When RbNbO3 in P-1 is calculated with DFT-PBE, the crystallographic density D_x is 4.14 g/cm^3, the energy relative to competing phases is -109 meV/atom and the E_coh is 5.94 eV atom⁻¹. When TaNbO₄Cl₂ in P2₁/m is calculated with r²SCAN+rVV10, the crystallographic density D_x is 5.38 g/cm^3, the energy relative to competing phases is 20 meV/atom and the E_coh is 6.24 eV atom⁻¹.